First-principles data

With DFT (r2SCAN), we obtain for Ti6Pt7Ga16 (Fm-3m) an E_form of -0.59 eV atom⁻¹.
With HSE06 with spin–orbit coupling, we obtain for holes in Sr3CaSn4O12 (Pm) a thermoelectric power (TEP) at 900 K with doping of 1e+18 per cubic centimetre of 822 μV K⁻¹, a thermoelectric power (TEP) at 900 K with doping of 1e+19 per cubic centimetre of 624 μV K⁻¹, a thermoelectric power (TEP) at 900 K with doping of 1e+20 per cubic centimetre of 426 μV K⁻¹ and a thermoelectric power (TEP) at 900 K with doping of 1e+21 per cubic centimetre of 231 μV K⁻¹.
With DFT (r2SCAN), we obtain for monoclinic TlGdC2O6 (No. 15) a maximum local spin magnetic moment μ_spin within a sphere of 6.87 Bohr magnetons.
Calculations on triclinic In2Nb3Hf (No. 1) (-1% (001) biaxial strain) with SevenNet-l3i5 (machine-learned potential) yield an elastic strain energy of 1.730 meV/atom and an avg. in-plane stress (+ = tension) of -1.380 GPa.
Calculations on Fe4STe3 (P4mm) with PBEsol+DMFT yield a highest long-lived on-site d-electron moment in the paramagnetic (PM) phase of 1.995 Bohr magnetons and a maximum short-time (τ = 0) d-shell moment of 2.470 Bohr magnetons.
With DD-RSH-CAM, we obtain for In on Al's site in alpha-Al2O3 (R-3c) a (0/2-) charge transition level above the VBM of 8.90 eV and a (0/2-) charge transition level below the CBM of 1.16 eV.
Calculations on RbPuSnSe3 (P21/m) with r²SCAN+rVV10 yield an E_form of -1.33 eV atom⁻¹.
Calculations on mobile holes (h⁺) in cubic ordered In0.25Al0.75As (No. 215) with HSE06 with spin–orbit coupling yield a maximum S²σ/τ at 300 K of 9.2 ×10¹⁰ W/(m K² s), a maximum S²σ/τ at 600 K of 35 ×10¹⁰ W/(m K² s) and a maximum S²σ/τ at 900 K of 70 ×10¹⁰ W/(m K² s).
With r²SCAN+rVV10, we obtain for tetragonal C16H6O10Ti2 (No. 98) (temperature: 300 K) a median velocity of phonons carrying heat along the worst-conducting direction of 1.6 km s⁻¹.
With DFT (r2SCAN), we obtain for rhombohedral AlAu4Mg2Sr (No. 166) an average Bader charge of Sr of 1.43 e, an average Bader charge of Mg of 1.59 e, an average Bader charge of Au of -1.59 e and an average Bader charge of Al of 1.76 e.
With PET-OMat-S (machine-learned potential), we obtain for orthorhombic Zn4ScSr (No. 47) an E_form of -0.24 eV atom⁻¹.
With r²SCANh, we obtain for X1-Sm2SiO5 (remark: 4f levels left out) a calculated VBM–CBM gap of 6.34 eV.